Computed values

When a rhombohedral LiTaO3(11-20)/cubic TiN(100) junction is calculated with r2SCAN+rVV10 (remark: it rests on a soft mode; an idealized interface; this method failed its lab check), the relaxed-ion interfacial 1/C is 0.6 m²/F and the extra SiO₂-equivalent thickness with electronic and lattice screening is 0.2 Å.
We ran r2SCAN+rVV10 on Pnma SrZrO3(010) on Pm-3m RuAl(100) (remark: it rests on a soft mode; an idealized interface; this method failed its lab check) and found that its relaxed-ion interfacial 1/C is -0.2 m²/F and its extra SiO₂-equivalent thickness with electronic and lattice screening is -0.1 Å.
We ran r2SCAN+rVV10 on a trigonal La2O3(0001)/cubic ZrN(100) junction (remark: an idealized interface; this method failed its lab check) and found that its relaxed-ion interfacial 1/C is 0.5 m²/F and its extra SiO₂-equivalent thickness with electronic and lattice screening is 0.2 Å.